First-principles data

Crystal & Space group & Theory & Result \\
\hline
AlO(OH) & Pmn21 & r2SCANh & unit-cell volume 56.00 Å³; number of atoms in the cell 8 \\
LuB12 & Fm-3m & DFT-r2SCAN & unit-cell volume 412.4 Å³; number of formula units Z 4 \\
ordered Zr0.5Ti0.5O2 & Cm & rigid-ion Morse (force field) & unit-cell volume (24 atoms) 328.1 Å³ \\
TaNbP2 & Pc & DFT-PBEsol & unit-cell volume 124.0 Å³; number of formula units Z 2 \\
MgAuAl4 & C2/m & MACE-MPA-0 (machine-learned potential) & unit-cell volume (12 atoms) 205.9 Å³ \\
SrGeBi & Cmcm & r2SCAN+rVV10 & unit-cell volume 356.4 Å³; number of atoms in the cell 12; volume per atom 29.70 Å³ \\
In2GaBSb2As2 & Pmm2 & PET-OMAD-S (machine-learned potential) & unit-cell volume (8 atoms) 202.7 Å³; volume per atom 25.34 Å³ \\
CaCoNiBi2 & I-4m2 & AM05 & unit-cell volume 220.2 Å³; number of atoms in the cell 10; volume per atom 22.02 Å³ \\
Ag2FCl & P4/mmm & PET-MAD-S 1.6 (machine-learned potential) & unit-cell volume 72.89 Å³; number of formula units Z 1; volume per atom 18.22 Å³ \\
ScCu4Ga & F-43m & DFT-HSE06 & unit-cell volume 335.1 Å³; number of formula units Z 4 \\
AlIrSe3 & R3m & r2SCAN+rVV10 & unit-cell volume (hexagonal axes, Z = 3) 331.1 Å³ \\
Sr2SnTiO6 & P4/mmm & PW91 & unit-cell volume 131.7 Å³; number of formula units Z 1 \\
Zr2TiS3Se3 & R3 & rev-vdW-DF2 & unit-cell volume (hexagonal axes, 27 atoms) 610.2 Å³; volume per atom 22.60 Å³ \\
ZnAlBiTe & R3m & r2SCAN+rVV10 & unit-cell volume (hexagonal axes) 360.1 Å³; number of formula units Z 3 \\
Pd3SnH & Pm-3m & DFT-r2SCAN & unit-cell volume (5 atoms) 66.90 Å³; volume per atom 13.38 Å³ \\
L10 VRh & - & SCAN & unit-cell volume 26.49 Å³; number of formula units Z 1 \\
Cs2TiO3 & Cmcm & HSEsol & unit-cell volume 541.7 Å³; number of formula units Z 4 \\
K3Ir4As4 & I-43m & r2SCAN+rVV10 & unit-cell volume 449.5 Å³; number of formula units Z 2 \\
Sr2ZnO2I2 & C2/m & DFT-PBEsol & unit-cell volume (Z = 2) 336.4 Å³ \\
Zn2Ti3O8 & R-3m & DFT-PBEsol & unit-cell volume (hexagonal axes) 431.4 Å³; number of atoms in the cell 39 \\
C13H10BrN3O & P-1 & r2SCAN+rVV10 & unit-cell volume 562.8 Å³; number of formula units Z 2 \\
CaPbCdSnTe4 & Pmmm & r2SCAN+rVV10 & unit-cell volume (8 atoms) 251.7 Å³; volume per atom 31.46 Å³ \\
CaTi2Pt2 & I4/mmm & DFT-HSE06 & unit-cell volume 199.9 Å³; number of atoms in the cell 10 \\
Ta3Ag & Cmmm & PET-OMat-S (machine-learned potential) & unit-cell volume (Z = 2) 144.4 Å³ \\
CrZrSnO6 & P42nm & r2SCAN+U & unit-cell volume 206.5 Å³; number of atoms in the cell 18 \\
HfAu4 & I4/m & DFT-HSE06 & unit-cell volume 178.1 Å³; number of formula units Z 2 \\
WMoTiC3 & P-6 & PET-OMat-S (machine-learned potential) & unit-cell volume 62.91 Å³; number of atoms in the cell 6 \\
Ga2Te5 & I4/m & HSE12 & unit-cell volume 454.4 Å³; number of formula units Z 2 \\
Cs2ZnSn3Se8 & P212121 & MS2 & unit-cell volume 1931 Å³; number of atoms in the cell 56 \\
Na2Ti3O7 & P21/m & DFT-r2SCAN & unit-cell volume 291.6 Å³; number of atoms in the cell 24; volume per atom 12.15 Å³ \\
Co4Pd2PtMn2 & C2/m & SevenNet-l3i5 (machine-learned potential) & unit-cell volume (Z = 2) 236.4 Å³; volume per atom 13.13 Å³ \\
MnSn2 & I4/mcm & DFT-r2SCAN & unit-cell volume (12 atoms) 252.8 Å³ \\